DFT results

We ran r2SCAN shifted to the HSE06 gap on rhombohedral Ac6CmO12 [R-3] and found that its computed excess of the optical onset over the energy gap is 0.08 eV, its lowest photon energy with direct absorption coefficient α_dir ≥ 10 μm⁻¹ is 2.55 eV, its 589 nm absorption coefficient due to k-conserving transitions is 4.7 per μm and its ideal solar cell efficiency for a 0.5 μm thick absorber with direct absorption only is 27.1 %.
When monoclinic YAt2Br [C2/m] is calculated with r2SCAN shifted to the HSE06 gap + SOC, the computed excess of the optical onset over the energy gap is 0.36 eV, the lowest photon energy with direct absorption coefficient α_dir ≥ 10 μm⁻¹ is 3.24 eV, the 589 nm absorption coefficient due to k-conserving transitions is 0.00 per μm and the ideal solar cell efficiency for a 0.5 μm thick absorber with direct absorption only is 4.9 %.
We ran r2SCAN+rVV10 shifted to the HSE06 gap on orthorhombic MgSrBaSbAs [Cmc2_1] and found that its computed excess of the optical onset over the energy gap is 0.14 eV, its lowest photon energy with direct absorption coefficient α_dir ≥ 10 μm⁻¹ is 2.05 eV, its 589 nm absorption coefficient due to k-conserving transitions is 12 per μm and its ideal solar cell efficiency for a 0.5 μm thick absorber with direct absorption only is 28.3 %.
We ran r2SCAN shifted to the HSE06 gap on CuPt-ordered GaAs0.5P0.5 and found that its computed excess of the optical onset over the energy gap is 0.23 eV, its lowest photon energy with direct absorption coefficient α_dir ≥ 10 μm⁻¹ is 3.02 eV, its 589 nm absorption coefficient due to k-conserving transitions is 1.2 per μm and its ideal solar cell efficiency for a 0.5 μm thick absorber with direct absorption only is 19.8 %.
When Cu2NiV3(PO4)6 [P1] is calculated with r2SCAN+U shifted to the HSE06 gap, the computed excess of the optical onset over the energy gap is 0.09 eV, the lowest photon energy with direct absorption coefficient α_dir ≥ 10 μm⁻¹ is 3.68 eV, the 589 nm absorption coefficient due to k-conserving transitions is 0.00 per μm and the ideal solar cell efficiency for a 0.5 μm thick absorber with direct absorption only is 12.4 %.
When CsRb2HgF6 [P21/c] is calculated with r2SCAN shifted to the HSE06 gap, the computed excess of the optical onset over the energy gap is 0.01 eV, the lowest photon energy with direct absorption coefficient α_dir ≥ 10 μm⁻¹ is 2.22 eV, the 589 nm absorption coefficient due to k-conserving transitions is 0.00 per μm and the ideal solar cell efficiency for a 0.5 μm thick absorber with direct absorption only is 13.6 %.
When triclinic AgKHF6 [P1] is calculated with r2SCAN shifted to the HSE06 gap, the computed excess of the optical onset over the energy gap is 0.04 eV, the lowest photon energy with direct absorption coefficient α_dir ≥ 10 μm⁻¹ is 3.04 eV, the 589 nm absorption coefficient due to k-conserving transitions is 0.00 per μm and the ideal solar cell efficiency for a 0.5 μm thick absorber with direct absorption only is 7.2 %.
We ran r2SCAN+rVV10 shifted to the HSE06 gap on triclinic C14H8CuN6O2 [P-1] and found that its computed excess of the optical onset over the energy gap is 0.79 eV, its lowest photon energy with direct absorption coefficient α_dir ≥ 10 μm⁻¹ is 3.48 eV, its 589 nm absorption coefficient due to k-conserving transitions is 0.00 per μm and its ideal solar cell efficiency for a 0.5 μm thick absorber with direct absorption only is 4.2 %.
When monoclinic Hf2MnLi2Se6 [C2/m] is calculated with r2SCAN shifted to the HSE06 gap, the computed excess of the optical onset over the energy gap is 0.24 eV, the lowest photon energy with direct absorption coefficient α_dir ≥ 10 μm⁻¹ is 2.45 eV, the 589 nm absorption coefficient due to k-conserving transitions is 2.0 per μm and the ideal solar cell efficiency for a 0.5 μm thick absorber with direct absorption only is 19.8 %.
When monoclinic MnSbTe2I [C2/m] is calculated with r2SCAN+rVV10 shifted to the HSE06 gap, the computed excess of the optical onset over the energy gap is 0.19 eV, the lowest photon energy with direct absorption coefficient α_dir ≥ 10 μm⁻¹ is 1.92 eV, the 589 nm absorption coefficient due to k-conserving transitions is 23 per μm and the ideal solar cell efficiency for a 0.5 μm thick absorber with direct absorption only is 24.0 %.
When tetragonal Ba3GeS5 [I4/mcm] is calculated with r2SCAN+rVV10 shifted to the HSE06 gap, the computed excess of the optical onset over the energy gap is 0.67 eV, the lowest photon energy with direct absorption coefficient α_dir ≥ 10 μm⁻¹ is 3.83 eV, the 589 nm absorption coefficient due to k-conserving transitions is 0.00 per μm and the ideal solar cell efficiency for a 0.5 μm thick absorber with direct absorption only is 2.0 %.
When orthorhombic InMnYSe3 [Cmcm] is calculated with r2SCAN+rVV10 shifted to the HSE06 gap, the computed excess of the optical onset over the energy gap is 0.19 eV, the lowest photon energy with direct absorption coefficient α_dir ≥ 10 μm⁻¹ is 2.66 eV, the 589 nm absorption coefficient due to k-conserving transitions is 0.34 per μm and the ideal solar cell efficiency for a 0.5 μm thick absorber with direct absorption only is 17.9 %.
We ran r2SCAN shifted to the HSE06 gap on monoclinic BaAgS2O8 [C2/m] and found that its computed excess of the optical onset over the energy gap is 0.05 eV, its lowest photon energy with direct absorption coefficient α_dir ≥ 10 μm⁻¹ is 2.28 eV, its 589 nm absorption coefficient due to k-conserving transitions is 0.00 per μm and its ideal solar cell efficiency for a 0.5 μm thick absorber with direct absorption only is 16.2 %.
We ran r2SCAN+rVV10 shifted to the HSE06 gap on monoclinic PuMnKTe3 [P2_1/m] and found that its computed excess of the optical onset over the energy gap is 0.19 eV, its lowest photon energy with direct absorption coefficient α_dir ≥ 10 μm⁻¹ is 2.30 eV, its 589 nm absorption coefficient due to k-conserving transitions is 3.3 per μm and its ideal solar cell efficiency for a 0.5 μm thick absorber with direct absorption only is 20.4 %.
We ran r2SCAN+rVV10 shifted to the HSE06 gap on orthorhombic NpNiBa2S5 [Cmc2_1] and found that its computed excess of the optical onset over the energy gap is 0.07 eV, its lowest photon energy with direct absorption coefficient α_dir ≥ 10 μm⁻¹ is 2.53 eV, its 589 nm absorption coefficient due to k-conserving transitions is 1.8 per μm and its ideal solar cell efficiency for a 0.5 μm thick absorber with direct absorption only is 19.2 %.
When AgTaS3 [Pnma] is calculated with r2SCAN shifted to the HSE06 gap, the computed excess of the optical onset over the energy gap is 0.02 eV, the lowest photon energy with direct absorption coefficient α_dir ≥ 10 μm⁻¹ is 1.64 eV, the 589 nm absorption coefficient due to k-conserving transitions is 14 per μm and the ideal solar cell efficiency for a 0.5 μm thick absorber with direct absorption only is 32.9 %.
We ran r2SCAN+rVV10 shifted to the HSE06 gap on orthorhombic ZrLi2Rb2Te4 [C222] and found that its computed excess of the optical onset over the energy gap is 0.40 eV, its lowest photon energy with direct absorption coefficient α_dir ≥ 10 μm⁻¹ is 2.99 eV, its 589 nm absorption coefficient due to k-conserving transitions is 0.00 per μm and its ideal solar cell efficiency for a 0.5 μm thick absorber with direct absorption only is 11.4 %.
When rhombohedral Ba6P3N [R-3] is calculated with r2SCAN+rVV10 shifted to the HSE06 gap, the computed excess of the optical onset over the energy gap is 0.35 eV, the lowest photon energy with direct absorption coefficient α_dir ≥ 10 μm⁻¹ is 1.99 eV, the 589 nm absorption coefficient due to k-conserving transitions is 8.2 per μm and the ideal solar cell efficiency for a 0.5 μm thick absorber with direct absorption only is 23.7 %.
When orthorhombic Cd3Nd2Ba4Se10 [Cmc2_1] is calculated with r2SCAN+rVV10 shifted to the HSE06 gap (remark: 4f levels left out), the computed excess of the optical onset over the energy gap is 0.28 eV, the lowest photon energy with direct absorption coefficient α_dir ≥ 10 μm⁻¹ is 3.20 eV, the 589 nm absorption coefficient due to k-conserving transitions is 0.00 per μm and the ideal solar cell efficiency for a 0.5 μm thick absorber with direct absorption only is 11.2 %.
We ran r2SCAN shifted to the HSE06 gap on monoclinic HgK2RbF6 [P2_1/c] and found that its computed excess of the optical onset over the energy gap is 0.01 eV, its lowest photon energy with direct absorption coefficient α_dir ≥ 10 μm⁻¹ is 3.87 eV, its 589 nm absorption coefficient due to k-conserving transitions is 0.00 per μm and its ideal solar cell efficiency for a 0.5 μm thick absorber with direct absorption only is 12.6 %.
When trigonal Fr3Sb2Br9 [P-3m1] is calculated with r2SCAN+rVV10 shifted to the HSE06 gap, the computed excess of the optical onset over the energy gap is 0.05 eV, the lowest photon energy with direct absorption coefficient α_dir ≥ 10 μm⁻¹ is 2.77 eV, the 589 nm absorption coefficient due to k-conserving transitions is 0.00 per μm and the ideal solar cell efficiency for a 0.5 μm thick absorber with direct absorption only is 12.6 %.
We ran r2SCAN+rVV10 shifted to the HSE06 gap on K3PaSe4 [Cmmm] and found that its computed excess of the optical onset over the energy gap is 0.37 eV, its lowest photon energy with direct absorption coefficient α_dir ≥ 10 μm⁻¹ is 2.93 eV, its 589 nm absorption coefficient due to k-conserving transitions is 0.00 per μm and its ideal solar cell efficiency for a 0.5 μm thick absorber with direct absorption only is 8.7 %.
We ran r2SCAN+rVV10 shifted to the HSE06 gap on monoclinic Ga2InTlI4 [P2/m] and found that its computed excess of the optical onset over the energy gap is 0.26 eV, its lowest photon energy with direct absorption coefficient α_dir ≥ 10 μm⁻¹ is 2.80 eV, its 589 nm absorption coefficient due to k-conserving transitions is 1.6 per μm and its ideal solar cell efficiency for a 0.5 μm thick absorber with direct absorption only is 21.9 %.
When monoclinic C14H10O8 [C2/c] is calculated with r2SCAN+rVV10 shifted to the HSE06 gap, the computed excess of the optical onset over the energy gap is 0.11 eV, the 589 nm absorption coefficient due to k-conserving transitions is 0.81 per μm and the ideal solar cell efficiency for a 0.5 μm thick absorber with direct absorption only is 18.5 %.